DFT results

RbAlPH (P63mc, hexagonal), biaxially strained by -1.5% in the (0001) plane / PET-OMAD-S (machine-learned potential) / energy relative to the unstrained cell: 3.197 meV/atom / mean in-plane stress, positive in tension: -1.589 GPa
Y2MnZrS6 (R3), +0.8% biaxial strain in the (10-10) plane / PET-OMat-S (machine-learned potential) / volume: 23.1 Å³ per atom